{"compound": "pyrochlore LHO", "method": "PBEsol", "volume of the unit cell (Z = 8) [Å³]": 1220}
{"compound": "monoclinic NiTi", "method": "MEAM (force field)", "remark": "doubtful: it relaxed to a cell whose proportions differ from the given one's by over 8%", "volume of the unit cell [Å³]": 56.00, "number of formula units Z": 2}
{"compound": "Zr2RhP", "space_group": "Amm2", "method": "PBEsol", "volume of the unit cell [Å³]": 138.1, "number of atoms in the cell": 8, "volume per atom [Å³]": 17.26}
{"compound": "Ga₂GeSnSr₃", "space_group": "Imm2", "method": "r2SCAN", "volume of the unit cell (14 atoms) [Å³]": 409.2}